Computed values

HSE06 hybrid DFT predicts that trigonal Se₂Te₄Ti₂Zr (P3m1, no. 156) (remark: doubtful: it includes the strain energy of another functional's geometry) has a ΔE_f of -0.9 eV atom⁻¹.